Calculated properties

C8H10CoN4O6S2 (space group P-1) was studied in r2SCAN+rVV10 and HSE06, where its electronic dielectric constant equals 3.26, its phonon contribution to the static permittivity equals 2.25, its RI equals 1.80, its birefringence Δn equals 0.424, its reflectivity below the band gap equals 0.082 and its electronic polarizability equals 30.8 Å³ per formula unit.
Be2Rb2Si2O7 (space group Pnn2) was studied in r²SCAN, where its electronic dielectric constant equals 2.40, its phonon contribution to the static permittivity equals 3.46, its RI equals 1.55, its birefringence Δn equals 0.016, its reflectivity below the band gap equals 0.046 and its electronic polarizability equals 14.5 Å³ per formula unit.
Within r²SCAN, melilite-type BeCa2Si2O7 is found to have an electronic dielectric constant of 2.85, a frequency of the softest optical mode at the Brillouin-zone center of 93 cm^-1, a highest zone-centre phonon wavenumber with the longitudinal-optical (LO) correction of 1107 cm^-1 and an average frequency ω_avg of the polar lattice vibrations of 222 cm^-1.
Y4CaSi3O13 (space group P63) was studied in HSE, where its electronic dielectric constant equals 3.27, its RI equals 1.81, its birefringence Δn equals 0.009, its reflectivity below the band gap equals 0.083 and its electronic polarizability equals 26.4 Å³ per formula unit. As measured, Y4CaSi3O13 (P63/m) has a refractive index of 1.831 (single crystal, in the basal plane, 300 K, Nd-doped).
ScSnTaO6 (space group P42nm) was studied in HSE, where its electronic dielectric constant equals 4.23, its RI equals 2.06, its birefringence Δn equals 0.113, its reflectivity below the band gap equals 0.119 and its electronic polarizability equals 13.3 Å³ per formula unit.
ScTlTe2 (space group R-3m) was studied in r2SCAN and r2SCAN+rVV10, where its electronic dielectric constant equals 11.0, its phonon contribution to the static permittivity equals 13.7, its RI equals 3.32, its birefringence Δn equals 0.113, its reflectivity below the band gap equals 0.289 and its electronic polarizability equals 22.9 Å³ per formula unit.
Ca4BiSbO (space group I4mm) was studied in HSE, where its electronic dielectric constant equals 7.88, its RI equals 2.81, its birefringence Δn equals 0.093, its reflectivity below the band gap equals 0.225 and its electronic polarizability equals 29.9 Å³ per formula unit.
MnRh2Se4 (space group Fd-3m) was studied in HSE, where its electronic dielectric constant equals 11.7, its RI equals 3.42, its birefringence Δn equals 0.000, its reflectivity below the band gap equals 0.299 and its electronic polarizability equals 27.1 Å³ per formula unit.